r2SCAN with HSE06 band edges run on AgCu2AsS4 (I-42m), Cu vacancy finished: transition level above valence band (0/-1) = 0.04 eV, transition level below conduction band (0/-1) = 1.16 eV
HSE06 run on luzonite-type In0.25Ga0.75P, Si substituting for Ga finished: transition level above valence band (+1/0) = 2.03 eV, transition level below conduction band (+1/0) = 0.02 eV
r2SCAN with HSE06 band edges run on AsBePSi (I212121), Li substituting for Be finished: transition level above valence band (0/-1) = 0.07 eV, transition level below conduction band (0/-1) = 1.46 eV
r2SCAN+rVV10 with HSE06 band edges run on ordered Cd0.8Zn0.2Te (R3m), N substituting for Te, 3a position with (x, y, z) = (0, 0, 0.95) finished: transition level above valence band (0/-1) = 0.06 eV, transition level below conduction band (0/-1) = 1.51 eV
r2SCAN run on amorphous La2Si2O7, Fe on Si's site, mean over sites (remark: the same calculation in HSE06 failed its lab check; a learned potential made the glass) finished: transition level above valence band (0/-1) = 1.35 eV, transition level above valence band (-1/-2) = 3.28 eV, transition level above valence band (-2/-3) = 4.37 eV, transition level above valence band (+1/-1) = 0.93 eV
r2SCAN run on alpha-quartz GeO2, vacancy–Hf defect pair (V_Ge–Hf_Ge) (remark: Hf_Ge–v_Ge(-2) can rearrange into a lower defect) finished: transition level above valence band (-1/-2) = 3.49 eV
DD-RSH-CAM run on ordered GaAs0.75P0.25 (P-43m), As monovacancy (remark: further charges may be stable) finished: transition level above valence band (+3/+1) = 0.10 eV, transition level below conduction band (+3/+1) = 1.71 eV, transition level above valence band (+1/-1) = 0.80 eV, transition level below conduction band (+1/-1) = 1.01 eV, transition level above valence band (-1/-3) = 1.75 eV, transition level below conduction band (-1/-3) = 0.06 eV
HSE06 run on S3Sc2 (Fddd), F substituting for S, 16e (0.37, 0.12, 0.12) (remark: further charges may be stable) finished: transition level above valence band (+1/0) = 1.97 eV, transition level below conduction band (+1/0) = 0.02 eV
r2SCAN with HSE06 band edges run on ordered Ga0.25Al0.75N (Pm), Si substituting for Ga finished: transition level above valence band (+1/0) = 4.88 eV, transition level below conduction band (+1/0) = 0.05 eV
r2SCAN run on monoclinic O2Zr, H–H defect pair (H_i–H_i) finished: transition level above valence band (+2/0) = 2.71 eV, transition level above valence band (0/-2) = 3.73 eV
r2SCAN+rVV10 with HSE06 band edges run on CdS (P63mc), P substituting for S, 2a position with (x, y, z) = (0, 0, 0.19) finished: transition level above valence band (+2/+1) = 0.26 eV, transition level below conduction band (+2/+1) = 1.93 eV, transition level above valence band (0/-1) = 1.03 eV, transition level below conduction band (0/-1) = 1.16 eV
HSE06 run on AgCuZnSnTe4 (I-4), Cu vacancy finished: transition level above valence band (0/-1) = 0.06 eV, transition level below conduction band (0/-1) = 0.38 eV